When Y2PtSn (P21/m, monoclinic) is calculated with r2SCAN meta-GGA (remark: metallic, and in good metals electrons carry most of the heat), the bulk over shear modulus is 2.09, the longitudinal sound speed is 4.07 km/s, the transverse sound speed is 2.20 km/s, the mean sound speed is 2.45 km/s, the Debye temperature is 250 K and the minimum lattice thermal conductivity is 0.55 W/(m K).
When FePd6Te (P4/mmm) is calculated with r2SCAN meta-GGA (remark: metallic, and in good metals electrons carry most of the heat), the bulk over shear modulus is 3.97, the longitudinal sound speed is 4.40 km/s, the transverse sound speed is 1.91 km/s, the mean sound speed is 2.16 km/s, the Debye temperature is 258 K and the minimum lattice thermal conductivity is 0.73 W/(m K).
When La2PdGa (Amm2, orthorhombic) is calculated with r2SCAN meta-GGA (remark: metallic, and in good metals electrons carry most of the heat), the bulk over shear modulus is 7.46, the longitudinal sound speed is 2.99 km/s, the transverse sound speed is 1.01 km/s, the mean sound speed is 1.15 km/s, the Debye temperature is 114 K and the minimum lattice thermal conductivity is 0.31 W/(m K).
When Ca4ZnAl3 (Pmm2, orthorhombic) is calculated with r2SCAN meta-GGA (remark: metallic, and in good metals electrons carry most of the heat), the bulk over shear modulus is 1.51, the longitudinal sound speed is 5.09 km/s, the transverse sound speed is 3.02 km/s, the mean sound speed is 3.34 km/s, the Debye temperature is 332 K and the minimum lattice thermal conductivity is 0.69 W/(m K).
We ran r2SCAN+rVV10 on MnCr3Se8 (R-3m, rhombohedral) (remark: metallic, and in good metals electrons carry most of the heat) and found that its bulk over shear modulus is 2.77, its longitudinal sound speed is 3.38 km/s, its transverse sound speed is 1.67 km/s, its mean sound speed is 1.87 km/s, its Debye temperature is 202 K and its minimum lattice thermal conductivity is 0.49 W/(m K).
When ScAgGa2 (P4/mmm, tetragonal) is calculated with r2SCAN meta-GGA (remark: metallic, and in good metals electrons carry most of the heat), the bulk over shear modulus is 1.90, the longitudinal sound speed is 4.71 km/s, the transverse sound speed is 2.62 km/s, the mean sound speed is 2.92 km/s, the Debye temperature is 335 K and the minimum lattice thermal conductivity is 0.82 W/(m K).
When MgTi4O8 (F-43m, cubic) is calculated with r2SCAN+U, the bulk over shear modulus is 2.01, the longitudinal sound speed is 7.53 km/s, the transverse sound speed is 4.12 km/s, the mean sound speed is 4.59 km/s, the Debye temperature is 602 K and the minimum lattice thermal conductivity is 1.7 W/(m K).
When Ta3MnB7 (Cmcm) is calculated with r2SCAN meta-GGA (remark: metallic, and in good metals electrons carry most of the heat), the bulk over shear modulus is 1.40, the longitudinal sound speed is 7.34 km/s, the transverse sound speed is 4.44 km/s, the mean sound speed is 4.91 km/s, the Debye temperature is 703 K and the minimum lattice thermal conductivity is 2.1 W/(m K).
We ran r2SCAN+rVV10 on Hg5Te4S (R3m) (remark: metallic, and in good metals electrons carry most of the heat) and found that its bulk over shear modulus is 3.74, its longitudinal sound speed is 2.79 km/s, its transverse sound speed is 1.24 km/s, its mean sound speed is 1.40 km/s, its Debye temperature is 130 K and its minimum lattice thermal conductivity is 0.29 W/(m K).
When Zn3BeS4 (P-43m, cubic) is calculated with r2SCAN meta-GGA, the bulk over shear modulus is 1.98, the longitudinal sound speed is 6.03 km/s, the transverse sound speed is 3.31 km/s, the mean sound speed is 3.69 km/s, the Debye temperature is 418 K and the minimum lattice thermal conductivity is 1.0 W/(m K).
When AgMn2GeTe4 (I-42m, tetragonal) is calculated with r2SCAN+rVV10, the bulk over shear modulus is 3.98, the longitudinal sound speed is 3.25 km/s, the transverse sound speed is 1.41 km/s, the mean sound speed is 1.59 km/s, the Debye temperature is 150 K and the minimum lattice thermal conductivity is 0.34 W/(m K).
We ran r2SCAN+rVV10 on ordered Mg0.5Cd0.5Se (Pmc21, orthorhombic) and found that its bulk over shear modulus is 3.41, its longitudinal sound speed is 4.01 km/s, its transverse sound speed is 1.84 km/s, its mean sound speed is 2.07 km/s, its Debye temperature is 205 K and its minimum lattice thermal conductivity is 0.47 W/(m K).
When Ba2ZnOsO6 (Fm-3m) is calculated with r2SCAN meta-GGA, the bulk over shear modulus is 2.34, the longitudinal sound speed is 5.36 km/s, the transverse sound speed is 2.80 km/s, the mean sound speed is 3.13 km/s, the Debye temperature is 394 K and the minimum lattice thermal conductivity is 1.1 W/(m K).
When PrCrB4 (Pbam, orthorhombic) is calculated with r2SCAN meta-GGA (remark: metallic, and in good metals electrons carry most of the heat), the bulk over shear modulus is 1.04, the longitudinal sound speed is 8.38 km/s, the transverse sound speed is 5.44 km/s, the mean sound speed is 5.97 km/s, the Debye temperature is 806 K and the minimum lattice thermal conductivity is 2.2 W/(m K).
We ran r2SCAN meta-GGA on Mg8IrPd2 (Immm, orthorhombic) (remark: metallic, and in good metals electrons carry most of the heat) and found that its bulk over shear modulus is 2.31, its longitudinal sound speed is 4.82 km/s, its transverse sound speed is 2.53 km/s, its mean sound speed is 2.82 km/s, its Debye temperature is 321 K and its minimum lattice thermal conductivity is 0.80 W/(m K).
When Y2Sc3Rh2 (C2/m, monoclinic) is calculated with r2SCAN meta-GGA (remark: metallic, and in good metals electrons carry most of the heat), the bulk over shear modulus is 2.58, the longitudinal sound speed is 4.41 km/s, the transverse sound speed is 2.23 km/s, the mean sound speed is 2.50 km/s, the Debye temperature is 262 K and the minimum lattice thermal conductivity is 0.61 W/(m K).
We ran r2SCAN meta-GGA on Ba4SrIn2 (R-3m) (remark: metallic, and in good metals electrons carry most of the heat) and found that its bulk over shear modulus is 2.04, its longitudinal sound speed is 2.48 km/s, its transverse sound speed is 1.35 km/s, its mean sound speed is 1.51 km/s, its Debye temperature is 126 K and its minimum lattice thermal conductivity is 0.23 W/(m K).
When NaVF4 (P21/c, monoclinic) is calculated with r2SCAN+U, the bulk over shear modulus is 2.93, the longitudinal sound speed is 4.63 km/s, the transverse sound speed is 2.24 km/s, the mean sound speed is 2.52 km/s, the Debye temperature is 321 K and the minimum lattice thermal conductivity is 0.93 W/(m K).
When ScHfCoRh (F-43m, cubic) is calculated with r2SCAN meta-GGA (remark: metallic, and in good metals electrons carry most of the heat), the bulk over shear modulus is 2.02, the longitudinal sound speed is 5.04 km/s, the transverse sound speed is 2.75 km/s, the mean sound speed is 3.07 km/s, the Debye temperature is 359 K and the minimum lattice thermal conductivity is 0.91 W/(m K).
When La2Co2Zn3 (C2/m, monoclinic) is calculated with r2SCAN meta-GGA (remark: metallic, and in good metals electrons carry most of the heat), the bulk over shear modulus is 2.59, the longitudinal sound speed is 3.70 km/s, the transverse sound speed is 1.87 km/s, the mean sound speed is 2.09 km/s, the Debye temperature is 233 K and the minimum lattice thermal conductivity is 0.58 W/(m K).
When ordered RuSb1.5As0.5 (Pm, monoclinic) is calculated with r2SCAN meta-GGA, the bulk over shear modulus is 1.44, the longitudinal sound speed is 5.40 km/s, the transverse sound speed is 3.25 km/s, the mean sound speed is 3.59 km/s, the Debye temperature is 392 K and the minimum lattice thermal conductivity is 0.89 W/(m K).
We ran r2SCAN meta-GGA on ScCoCuSi2 (I-4m2, tetragonal) (remark: metallic, and in good metals electrons carry most of the heat) and found that its bulk over shear modulus is 1.73, its longitudinal sound speed is 6.86 km/s, its transverse sound speed is 3.92 km/s, its mean sound speed is 4.36 km/s, its Debye temperature is 537 K and its minimum lattice thermal conductivity is 1.4 W/(m K).
We ran r2SCAN meta-GGA on Pd6PtGa (P4/mmm, tetragonal) (remark: metallic, and in good metals electrons carry most of the heat) and found that its bulk over shear modulus is 4.08, its longitudinal sound speed is 4.48 km/s, its transverse sound speed is 1.93 km/s, its mean sound speed is 2.18 km/s, its Debye temperature is 264 K and its minimum lattice thermal conductivity is 0.77 W/(m K).
We ran r2SCAN meta-GGA on SrRu2O8 (R-3) and found that its bulk over shear modulus is 1.78, its longitudinal sound speed is 3.27 km/s, its transverse sound speed is 1.85 km/s, its mean sound speed is 2.06 km/s, its Debye temperature is 244 K and its minimum lattice thermal conductivity is 0.61 W/(m K).